- WTe2 (space group P-6m2): GW (G0W0 from r2SCAN) theoretical energy gap 1.26 eV [experimental value: WTe2 (1T', 6-layer polytype): band gap 0.06 eV (quantum spin Hall monolayer on bilayer graphene/6H-SiC, ARPES)]
- Pd4Au3Al (space group I4/mmm): HSE06 (remark: without LO-TO splitting) highest phonon wavenumber at q = 0 (without LO–TO splitting) 221 cm-1
- MgZrIrIn (space group F-43m), for T = 300 K: r2SCAN percentage ratio of third-order to harmonic forces under classical thermal sampling 13, percentage share of four-phonon interactions in the scattering of heat-conducting phonons 5, percentage contribution of tunneling to thermal conductivity 4
- Li2RhGa (space group F-43m): r2SCAN lightness in the CIE L*a*b* color space 84, a* 0.00, colour coordinate b* 5, CIELAB chroma C* 5
- zinc-blende SiGe (space group F-43m), C on Si's site next to interstitial H, an ordered alloy: HSE06 (remark: C_Si–H_i(-1) can rearrange into a lower defect; C_Si–H_i can rearrange into a lower defect) defect magnetic moment μ in the q = -1 state 0 μB
- Sc2PtGa (space group P2_1/m): r2SCAN elastic tensor component C44 68.9 GPa, elastic tensor component C55 35.7 GPa, elastic tensor component C66 71.2 GPa, elastic tensor component C15 11.0 GPa, elastic tensor component C25 6.9 GPa, elastic tensor component C35 -11.0 GPa
- Ca2PtGa12 (space group P4/mmm): r2SCAN nearest-neighbour spacing d(Ga–Ga) 2.44 Å, first-neighbor distance r(Pt–Ga) 2.57 Å, first-neighbor distance r(Ca–Ga) 3.19 Å
- LaPd3S4 (space group Pm-3n): r2SCAN average Bader volume per La atom 19.1 Å^3, average Bader volume per Pd atom 18.7 Å^3, average Bader volume per S atom 19.9 Å^3
- Ag4HfF10 (space group I4/m): HSE06 theoretical smallest valence-to-conduction band separation at the same k-point 0.51 eV
- MoSSe monolayer (Se side down)/Zr(0001) interface: r2SCAN+rVV10 with HSE06 band edges (remark: the sheet didn't stay whole; this method failed a lab check: a barrier's change between two contacts, against spectra) n-type Schottky barrier 0.679 eV, p-type Schottky barrier 1.27 eV
- Fe3Co (space group P4/mmm): r2SCAN ΔH_f -0.13 eV per atom
- Ti3Co2Ga3 (space group P-62m): PBEsol electronic DOS in a window of about ±0.2 eV centered on the Fermi energy 0.514 states/eV per atom, G_VRH 80.00 GPa, Young's modulus E in the Hill approximation 204.3 GPa, elastic constant C11 260.3 GPa, elastic constant C12 107.9 GPa, elastic constant C13 106.6 GPa
- LaTe(100)/CdP2(010): r2SCAN+rVV10 shortest interfacial contact distance 2.71 Å, potential step due to the interface dipole -0.523 eV
- GeRuSe (space group Pmn2_1): r2SCAN optical dielectric constant 19.3, ε_0 − ε_∞ 11.3, refractive index (RI) 4.40, birefringence Δn 0.642, below-gap reflectance 0.396, high-frequency polarizability α_∞ 10.7 Å³ per formula unit
- Ca2ScHfBi4 (space group P2/m), (100) surface, terminated by Bi over CaHf and, on the other side, terminated by Bi over CaSc: r2SCAN+rVV10 average surface energy 1.12 J/m2, mean tensile surface stress τ (in-plane average) 0.9 N/m
- Li2NbBiO6 (space group R-3): LDA (remark: doubtful: it includes the strain energy of another functional's geometry) ΔH_f -2.23 eV per atom